{"compound": "TiNpFeO₆", "space_group": "P4₂nm, no. 102", "method": "r2SCAN+U", "n-type DOS effective mass [m_e]": 6.7, "conduction band effective density of states Nc at 300 K [cm⁻³]": 4.4e+20, "CB1–CB2 separation within the CBM spin channel [eV]": 0.03, "hole effective mass [m_e]": 6.3, "DOS effective mass m*_DOS (holes) [m_e]": 12, "effective DOS Nv (T = 300 K) [cm⁻³]": 1e+21}
{"compound": "ZnMg₁₄CuO₁₆", "space_group": "Pmmm, no. 47", "method": "r2SCAN", "n-type DOS effective mass [m_e]": 7.3, "conduction band effective density of states Nc at 300 K [cm⁻³]": 5e+20, "CB1–CB2 separation within the CBM spin channel [eV]": 2.58, "hole effective mass [m_e]": 4.8, "DOS effective mass m*_DOS (holes) [m_e]": 5.3, "effective DOS Nv (T = 300 K) [cm⁻³]": 3.1e+20}
{"compound": "NiSb₂F₈·6H₂O", "space_group": "P2₁/c, no. 14", "method": "r2SCAN+U+rVV10", "n-type DOS effective mass [m_e]": 8.7, "conduction band effective density of states Nc at 300 K [cm⁻³]": 6.4e+20, "CB1–CB2 separation within the CBM spin channel [eV]": 0.00, "spin splitting between the conduction band edges [eV]": 0.34, "hole effective mass [m_e]": 28, "DOS effective mass m*_DOS (holes) [m_e]": 8.1}
{"compound": "RhNiIO₆", "space_group": "P3̄1c, no. 163", "method": "r2SCAN", "n-type DOS effective mass [m_e]": 4.5, "conduction band effective density of states Nc at 300 K [cm⁻³]": 2.4e+20, "CB1–CB2 separation within the CBM spin channel [eV]": 0.22, "hole effective mass [m_e]": 4.4, "DOS effective mass m*_DOS (holes) [m_e]": 13, "effective DOS Nv (T = 300 K) [cm⁻³]": 1.2e+21}
{"compound": "GaLi₄F₇", "space_group": "F4̄3m, no. 216", "method": "r2SCAN", "n-type DOS effective mass [m_e]": 0.67, "conduction band effective density of states Nc at 300 K [cm⁻³]": 1.4e+19, "E_CB2 − E_CB1 [eV]": 3.46, "hole effective mass [m_e]": 9.7, "DOS effective mass m*_DOS (holes) [m_e]": 22, "effective DOS Nv (T = 300 K) [cm⁻³]": 2.6e+21}
{"compound": "NaU(SO₄)₂·H₂O", "space_group": "P3₂21, no. 154", "method": "r2SCAN+U", "n-type DOS effective mass [m_e]": 8.8, "conduction band effective density of states Nc at 300 K [cm⁻³]": 6.5e+20, "CB1–CB2 separation within the CBM spin channel [eV]": 0.00, "spin splitting between the conduction band edges [eV]": 0.10, "DOS effective mass m*_DOS (holes) [m_e]": 31, "effective DOS Nv (T = 300 K) [cm⁻³]": 4.3e+21}
{"compound": "cubic BiBaO₃", "space_group": "Fm3̄m, no. 225", "method": "HSE06+SOC", "n-type DOS effective mass [m_e]": 0.52, "conduction band effective density of states Nc at 300 K [cm⁻³]": 9.5e+18, "hole effective mass [m_e]": 0.47, "DOS effective mass m*_DOS (holes) [m_e]": 3.6, "effective DOS Nv (T = 300 K) [cm⁻³]": 1.7e+20}
{"compound": "C₂H₆AlBr₃Te", "space_group": "Pbcm, no. 57", "method": "r2SCAN+rVV10", "n-type DOS effective mass [m_e]": 1.4, "conduction band effective density of states Nc at 300 K [cm⁻³]": 4e+19, "E_CB2 − E_CB1 [eV]": 0.00, "hole effective mass [m_e]": 1.7, "DOS effective mass m*_DOS (holes) [m_e]": 2.8, "effective DOS Nv (T = 300 K) [cm⁻³]": 1.1e+20}
{"compound": "PbAu2S4", "space_group": "I41/a", "method": "r2SCAN", "n-type DOS effective mass [m_e]": 0.91, "conduction band effective density of states Nc at 300 K [cm⁻³]": 2.2e+19, "E_CB2 − E_CB1 [eV]": 1.05, "hole effective mass [m_e]": 1.3, "DOS effective mass m*_DOS (holes) [m_e]": 4.9, "effective DOS Nv (T = 300 K) [cm⁻³]": 2.7e+20}
{"compound": "NbTlLi₆O₆", "space_group": "R3̄m, no. 166", "method": "r2SCAN", "n-type DOS effective mass [m_e]": 2.2, "conduction band effective density of states Nc at 300 K [cm⁻³]": 8.2e+19, "E_CB2 − E_CB1 [eV]": 0.08, "hole effective mass [m_e]": 1.7, "DOS effective mass m*_DOS (holes) [m_e]": 6.8, "effective DOS Nv (T = 300 K) [cm⁻³]": 4.4e+20}
{"compound": "NbICl3", "space_group": "Immm", "method": "r2SCAN+rVV10", "n-type DOS effective mass [m_e]": 3.8, "conduction band effective density of states Nc at 300 K [cm⁻³]": 1.9e+20, "E_CB2 − E_CB1 [eV]": 0.18, "hole effective mass [m_e]": 11, "DOS effective mass m*_DOS (holes) [m_e]": 15, "effective DOS Nv (T = 300 K) [cm⁻³]": 1.5e+21}
{"compound": "Rb₂GeSi₃O₉", "space_group": "P6₃/m, no. 176", "method": "r2SCAN", "n-type DOS effective mass [m_e]": 0.45, "conduction band effective density of states Nc at 300 K [cm⁻³]": 7.7e+18, "E_CB2 − E_CB1 [eV]": 1.77, "hole effective mass [m_e]": 2.9, "DOS effective mass m*_DOS (holes) [m_e]": 5.9, "effective DOS Nv (T = 300 K) [cm⁻³]": 3.6e+20}